[GFN1-xTB (tight binding)] GaAlAs2 (space group Pmc21): unit cell volume = 182.3 Å³, number of atoms in the cell = 8
[r2SCAN meta-GGA] SrYPd₂Al₄ (space group Amm2, #38): unit cell volume (16 atoms) = 330.1 Å³
[r2SCAN+D4+SOC] stannite Cu₂ZnSiTe₄ (space group I4̄2m, #121): unit cell volume = 420.2 Å³, number of formula units Z = 2
[r2SCAN meta-GGA] Ta₂VTiC₂ (space group P3m1, #156): volume of the conventional unit cell (Z = 1) = 77.28 Å³
[r2SCAN+D3(BJ)] As2Sb2Se3Te3 (space group P2/m): unit cell volume (10 atoms) = 283.2 Å³
[GGA-PBEsol] BiNbO4 (space group Cmmm): conventional cell volume (12 atoms) = 168.1 Å³, volume per atom = 14.01 Å³
[r2SCAN meta-GGA] TiNbC2 (space group Imma): volume of the conventional unit cell = 343.5 Å³, number of formula units Z = 8, volume per atom = 10.74 Å³
[r2SCAN+rVV10] SeS₇ (space group C2/c, #15): unit cell volume = 1640 Å³, number of atoms in the cell = 64, volume per atom = 25.63 Å³
[HSE06 hybrid DFT] Ag₄SnSb (space group P4mm, #99): unit-cell volume = 125.5 Å³, number of atoms in the cell = 6
[PET-OMat-S (machine-learned potential)] Zn₂Sb₂O₇ (space group C2/m, #12): volume of the unit cell = 330.8 Å³, number of formula units Z = 2
[GGA-PBE] vacancy-ordered double perovskite cesium tin(IV) bromide (space group Fm3̄m, #225): unit cell volume = 1425 Å³, number of atoms in the cell = 36
[r2SCAN meta-GGA] Ca₂AgAuAs₂ (space group P6̄m2, #187): conventional cell volume (Z = 1) = 134.1 Å³